DFT results

Calculations on KIrS2 (R-3m) (wavelength: 850, thickness: 1000, diameter: 20, bias: 1, gap: G0W0, bands: hse06) with a photodiode's simulation (drift-diffusion, with G0W0's gap, HSE06's carriers and r²SCAN+rVV10's spectrum) yield a quantum efficiency at a wavelength of 850 nm of 0.00 % and a product of 3 dB bandwidth and QE of 0.00 GHz.